Calculated properties

[r2SCAN with independent particles and HSE06's gap, at long wavelengths] LaBN2 (P-1), gap: HSE06, wavelength: 589, thickness: 500: long-wavelength refractive index (IPA) = 2.40, independent-particle birefringence Δn in the long-wavelength limit = 0.148